{"compound": "Li4OI2", "space_group": "I4/mmm, #139", "system": "using the Li4OBr2 cell parameters", "method": "HSE06+BSE", "binding energy Eb of the lowest-energy direct exciton [eV]": 0.428, "energy of the lowest optically active exciton [eV]": 5.382, "refractive index at 589 nm including excitonic effects": 2.355}
{"compound": "CaPbCl4", "space_group": "C2/m", "method": "HSE06+BSE", "binding energy Eb of the lowest-energy direct exciton [eV]": 0.598, "energy of the lowest optically active exciton [eV]": 4.070, "refractive index at 589 nm including excitonic effects": 2.085}
{"compound": "CClN", "space_group": "Pmmn, #59", "method": "HSE06+BSE", "binding energy Eb of the lowest-energy direct exciton [eV]": 3.667, "energy of the lowest optically active exciton [eV]": 4.588, "refractive index at 589 nm including excitonic effects": 1.677}
{"compound": "HfZrSr2O6", "space_group": "Fm-3m, #225", "method": "HSE06+BSE", "binding energy Eb of the lowest-energy direct exciton [eV]": 0.562, "refractive index at 589 nm including excitonic effects": 2.088}
{"compound": "Pb2BaF6", "space_group": "Immm, #71", "system": "external pressure of 5 GPa", "method": "HSE06+BSE", "binding energy Eb of the lowest-energy direct exciton [eV]": 1.018, "energy of the lowest optically active exciton [eV]": 5.227, "refractive index at 589 nm including excitonic effects": 1.898}
{"compound": "NaBaBO3", "space_group": "C2/m", "method": "G0W0+BSE", "binding energy Eb of the lowest-energy direct exciton [eV]": 0.781, "refractive index at 589 nm including excitonic effects": 1.791}
{"compound": "PbMg2Cl6", "space_group": "P-31m, #162", "system": "+3% (0001) biaxial strain, out-of-plane dimension fixed", "method": "HSE06+BSE", "binding energy Eb of the lowest-energy direct exciton [eV]": 0.838, "energy of the lowest optically active exciton [eV]": 4.338, "refractive index at 589 nm including excitonic effects": 2.067}
{"compound": "Cd2P2O7", "space_group": "C2/m, #12", "system": "using the Co2P2O7 cell parameters", "method": "G0W0+BSE", "binding energy Eb of the lowest-energy direct exciton [eV]": 0.922, "refractive index at 589 nm including excitonic effects": 1.733}